Within r2SCAN shifted to the HSE06 gap, BaZn$_{2}$P$_{2}$ (space group No. 139) is found to have a computed absorption onset relative to the band gap of 0.49 eV, an E$_{onset}$ (direct absorption, α = 10/μm) of 2.64 eV, an α$_{dir}$(589 nm) of 3.2 per μm and an ideal solar cell efficiency for a 0.5 μm thick absorber with direct absorption only of 11.3 %. Within r2SCAN shifted to the HSE06 gap, Sr$_{2}$PdTiO$_{6}$ (space group No. 87) is found to have a computed absorption onset relative to the band gap of 0.21 eV, an E$_{onset}$ (direct absorption, α = 10/μm) of 3.05 eV, an α$_{dir}$(589 nm) of 0.00 per μm and an ideal solar cell efficiency for a 0.5 μm thick absorber with direct absorption only of 11.7 %. Within r2SCAN+rVV10 shifted to the HSE06 gap, SrThAs2 (space group R-3m) is found to have a computed absorption onset relative to the band gap of 0.43 eV, an E$_{onset}$ (direct absorption, α = 10/μm) of 1.39 eV, an α$_{dir}$(589 nm) of 23 per μm and an ideal solar cell efficiency for a 0.5 μm thick absorber with direct absorption only of 17.0 %. CaCuScSe$_{3}$ (space group No. 63) was studied in r2SCAN shifted to the HSE06 gap, where its computed absorption onset relative to the band gap equals 0.29 eV, its E$_{onset}$ (direct absorption, α = 10/μm) equals 2.77 eV, its α$_{dir}$(589 nm) equals 1.6 per μm and its ideal solar cell efficiency for a 0.5 μm thick absorber with direct absorption only equals 19.5 %. Within r2SCAN+rVV10 shifted to the HSE06 gap, Cs2Rb5O2Cl3 (space group I4/mmm) is found to have a computed absorption onset relative to the band gap of 0.27 eV, an E$_{onset}$ (direct absorption, α = 10/μm) of 5.67 eV, an α$_{dir}$(589 nm) of 0.44 per μm and an ideal solar cell efficiency for a 0.5 μm thick absorber with direct absorption only of 13.7 %. Within r2SCAN shifted to the HSE06 gap, KPuTiO5 (space group C2/c) is found to have a computed absorption onset relative to the band gap of 0.17 eV, an E$_{onset}$ (direct absorption, α = 10/μm) of 3.38 eV, an α$_{dir}$(589 nm) of 0.00 per μm and an ideal solar cell efficiency for a 0.5 μm thick absorber with direct absorption only of 8.6 %. Within r2SCAN+rVV10 shifted to the HSE06 gap, C$_{34}$H$_{44}$ (space group No. 2) is found to have a computed absorption onset relative to the band gap of 0.00 eV, an E$_{onset}$ (direct absorption, α = 10/μm) of 2.15 eV and an ideal solar cell efficiency for a 0.5 μm thick absorber with direct absorption only of 10.4 %. Within r2SCAN shifted to the HSE06 gap, Li$_{2}$TaNbOs$_{2}$Si$_{2}$ (space group No. 115) is found to have a computed absorption onset relative to the band gap of 1.38 eV, an E$_{onset}$ (direct absorption, α = 10/μm) of 2.23 eV, an α$_{dir}$(589 nm) of 0.00 per μm and an ideal solar cell efficiency for a 0.5 μm thick absorber with direct absorption only of 4.8 %. BaP (space group No. 189) was studied in r2SCAN+rVV10 shifted to the HSE06 gap, where its computed absorption onset relative to the band gap equals 0.41 eV, its E$_{onset}$ (direct absorption, α = 10/μm) equals 1.85 eV, its α$_{dir}$(589 nm) equals 21 per μm and its ideal solar cell efficiency for a 0.5 μm thick absorber with direct absorption only equals 22.1 %. K$_{3}$PaS$_{8}$ (space group No. 121) was studied in r2SCAN+rVV10 shifted to the HSE06 gap, where its computed absorption onset relative to the band gap equals 0.10 eV, its E$_{onset}$ (direct absorption, α = 10/μm) equals 2.90 eV, its α$_{dir}$(589 nm) equals 0.00 per μm and its ideal solar cell efficiency for a 0.5 μm thick absorber with direct absorption only equals 7.8 %. Cs2TeS2 (space group Cmc21) was studied in r2SCAN+rVV10 shifted to the HSE06 gap, where its computed absorption onset relative to the band gap equals 0.06 eV, its E$_{onset}$ (direct absorption, α = 10/μm) equals 2.65 eV, its α$_{dir}$(589 nm) equals 0.00 per μm and its ideal solar cell efficiency for a 0.5 μm thick absorber with direct absorption only equals 18.6 %.